Computed values

r2SCAN predicts that GeSiO<sub>4</sub> [I-4, No. 82] has a volume of the unit cell (12 atoms) of 182.8 Å³.
HSE06 gives ThPt2Si2 [Fmmm] a unit cell volume of 356.7 Å³, a number of formula units Z of 4 and a volume per atom of 17.83 Å³.
HSE06 predicts that α-potassium lutetium double tungstate has a volume of the unit cell of 623.0 Å³, a number of atoms in the cell of 48 and a volume per atom of 12.98 Å³.
r2SCAN predicts that Ru<sub>2</sub>Ni<sub>9</sub>As [P4/mmm, No. 123] has a unit cell volume of 135.1 Å³, a number of atoms in the cell of 12 and a volume per atom of 11.26 Å³.
PBEsol predicts that Pb<sub>3</sub>PSb [Pmm2, No. 25] has a cell volume V of 169.0 Å³ and a number of atoms in the cell of 5.
r2SCAN predicts that CaScAu<sub>2</sub>Si<sub>2</sub> [P-6m2, No. 187] has a conventional cell volume (Z = 1) of 115.4 Å³ and a volume per atom of 19.24 Å³.
PET-OMAD-S (machine-learned potential) predicts that ZnPd<sub>2</sub>In [Fm-3m, No. 225] has a cell volume of 247.2 Å³, a number of atoms in the cell of 16 and a volume per atom of 15.45 Å³.
HSE06 gives BiNbO4 [I41/a] a conventional cell volume of 320.4 Å³, a number of atoms in the cell of 24 and a volume per atom of 13.35 Å³.
r²SCAN+rVV10 predicts that BaHgGeS<sub>4</sub> [Ama2, No. 40] has a unit cell volume of 741.4 Å³, a number of formula units Z of 4 and a volume per atom of 26.48 Å³.
WC gives Cd<sub>3</sub>HgSn<sub>4</sub>S<sub>4</sub> [Cm, No. 8] (remark: doubtful: the cells may differ in a second way, such as a distortion that only some of them made, so their differences needn't come from the stated change) a unit cell volume of 580.3 Å³ and a number of formula units Z of 2.
PBEsol predicts that BaCu<sub>2</sub>O<sub>2</sub> [I4<sub>1</sub>/amd, No. 141] has a unit cell volume of 320.4 Å³ and a number of formula units Z of 4.
r2SCAN gives TiGeO4 [P2/c] a volume of the unit cell (Z = 2) of 116.2 Å³.
GFN1-xTB (tight binding) gives Be<sub>5</sub>Se<sub>2</sub>Te<sub>3</sub> [I-4m2, No. 119] a volume of the conventional unit cell of 394.5 Å³ and a number of formula units Z of 2.
r2SCAN gives Ba<sub>2</sub>Ag<sub>4</sub>Au<sub>3</sub>In [P-4m2, No. 115] a conventional cell volume of 247.8 Å³ and a number of formula units Z of 1.
r2SCAN predicts that Mn<sub>2</sub>CoSn [Imm2, No. 44] has a cell volume V (Z = 2) of 120.6 Å³.
r²SCAN+D4 predicts that In3Al2AsSb4 [R3m] has a cell volume V (hexagonal axes) of 933.9 Å³ and a number of formula units Z of 3.
PBEsol gives HfVN<sub>2</sub> [P4/mmm, No. 123] a conventional cell volume (Z = 1) of 40.52 Å³.
r2SCAN predicts that TaNbAu [Ima2, No. 46] has a cell volume V of 219.1 Å³, a number of atoms in the cell of 12 and a volume per atom of 18.26 Å³.
rVV10 predicts that VSe<sub>2</sub> (vanadium(IV) selenide) [R3m, No. 160] has a volume of the conventional unit cell (hexagonal axes, 9 atoms) of 188.5 Å³.
PBEsol gives CdZnSeTe [R3m, No. 160] a unit cell volume (hexagonal axes, 12 atoms) of 334.3 Å³ and a volume per atom of 27.86 Å³.
r2SCAN predicts that In5GaAs6 [Cm] has a cell volume (24 atoms) of 660.0 Å³.
r²SCAN+rVV10 predicts that rhombohedral graphite (carbon) [R-3m, No. 166] has a conventional cell volume (hexagonal axes) of 52.36 Å³ and a number of atoms in the cell of 6.
r2SCAN predicts that Cd<sub>3</sub>BeTe<sub>4</sub> [R3m, No. 160] has a unit cell volume (hexagonal axes, 24 atoms) of 771.2 Å³.
r²SCAN+rVV10 predicts that CuAl<sub>5</sub>TeS<sub>7</sub> [P-3m1, No. 164] has a unit cell volume (Z = 2) of 580.2 Å³ and a volume per atom of 20.72 Å³.